| Formula | Space group | Functional | Remark | Result |
|---|---|---|---|---|
| Zr2AgIn | P4/mmm, no. 123 | DFT (r2SCAN) | - | unit cell volume 83.28 Å³; number of atoms in the cell 4; volume per atom 20.82 Å³ |
| B20 RhSn | - | DFT (PBEsol) | - | unit cell volume 135.0 Å³; number of atoms in the cell 8 |
| YCuO3 | R-3c | DFT (LDA) | - | unit cell volume (hexagonal axes, 30 atoms) 307.9 Å³ |
| Ba2Eu3Si7 | P-62m, no. 189 | PBE+U | - | unit cell volume (12 atoms) 311.0 Å³; volume per atom 25.92 Å³ |
| RbBiFe2O5 | P4/mmm, no. 123 | r²SCAN+U | - | unit cell volume (Z = 1) 119.3 Å³ |
| HfMoTe2S2 | P3m1, no. 156 | DFT (r2SCAN) | - | unit cell volume 155.0 Å³; number of formula units Z 1 |
| Sc2NbVO8 | Amm2, no. 38 | DFT (PBEsol) | - | unit cell volume (Z = 2) 322.0 Å³ |
| BiSb3Te6 | R3m, no. 160 | HSE06+D3 | - | unit cell volume (hexagonal axes, Z = 3) 924.3 Å³ |
| HfRh6Zn5 | Cmmm, no. 65 | DFT (r2SCAN) | - | unit cell volume (Z = 2) 333.1 Å³ |
| AlSn2GeC3N | Pm, no. 6 | DFT (PBEsol) | - | unit cell volume 108.6 Å³; number of formula units Z 1 |
| Ag4CuS2 | R-3m | PET-MAD-S 1.6 (machine-learned potential) | - | unit cell volume (hexagonal axes) 384.9 Å³; number of atoms in the cell 21 |
| Fe4Sb3S5 | P1, no. 1 | DFT (PBE) | - | unit cell volume (12 atoms) 194.3 Å³ |
| zinc blende CdS | F-43m, no. 216 | DFT (r2SCAN) | - | unit cell volume 204.1 Å³; number of formula units Z 4; volume per atom 25.51 Å³ |
| C15 GdFe2 | Fd-3m, no. 227 | DFT (r2SCAN) | - | unit cell volume 402.5 Å³; number of formula units Z 8; volume per atom 16.77 Å³ |
| Y4CoSi2 | P21 | DFT (r2SCAN) | - | unit cell volume (42 atoms) 984.5 Å³; volume per atom 23.44 Å³ |
| ordered Sc1.5In0.5N | P6_3/mmc, no. 194 | DFT (r2SCAN) | - | unit cell volume (12 atoms) 181.8 Å³ |
| Cd3Hg3Se2STe3 | Cm | DFT (PBE) | - | unit cell volume 792.6 Å³; number of atoms in the cell 24 |
| Ti6TaV7S26 | P-3, no. 147 | DFT (r2SCAN) | - | unit cell volume (Z = 1) 760.0 Å³ |
| AgPtCu10 | I4/mmm | hybrid DFT (HSE06) | - | unit cell volume 306.3 Å³; number of atoms in the cell 24 |
| Li2TiWO6 | R3, no. 146 | DFT (PBE) | - | unit cell volume (hexagonal axes) 310.2 Å³; number of atoms in the cell 30; volume per atom 10.34 Å³ |
| Cu3Al | Pmmn, no. 59 | EAM (force field) | doubtful: it relaxed to a cell whose proportions differ from the given one's by over 8% | unit cell volume (8 atoms) 93.55 Å³ |
| h-WO3 | P6/mmm, no. 191 | DFT (PBE) | - | unit cell volume 184.6 Å³; number of atoms in the cell 12 |
| YRu4Ge2 | P42/mnm | DFT (r2SCAN) | - | unit cell volume 224.3 Å³; number of formula units Z 2 |
| Ti2CoNi2Si4 | P-3m1, no. 164 | DFT (r2SCAN) | - | unit cell volume (9 atoms) 124.1 Å³ |
| Cs2BiCuBr6 | Cm, no. 8 | DFT (r2SCAN) | - | unit cell volume 718.0 Å³; number of atoms in the cell 20 |
| Sr2CaSbO6 | P2_1/c, no. 14 | DFT (r2SCAN) | - | unit cell volume (20 atoms) 286.6 Å³ |
| TiV2B2 | Cmmm, no. 65 | DFT (r2SCAN) | - | unit cell volume 207.6 Å³; number of formula units Z 4 |
| ZnO | F-43m, no. 216 | DFT (r2SCAN) | - | unit cell volume 95.06 Å³; number of formula units Z 4 |
| GaB5N3As3 | P-6m2 | GFN1-xTB (tight binding) | doubtful: it relaxed to a cell whose proportions differ from the given one's by over 8% | unit cell volume 153.5 Å³; number of atoms in the cell 12 |
| EuSi2 | I4_1/amd, no. 141 | DFT (PBE) | - | unit cell volume (12 atoms) 246.6 Å³ |
| Ca2La | Fd-3m | PET-OMAD-S (machine-learned potential) | - | unit cell volume (Z = 8) 959.2 Å³ |
| MgZn4O5 | R3m | MACE-MPA-0 (machine-learned potential) | - | unit cell volume (hexagonal axes) 371.5 Å³; number of formula units Z 3 |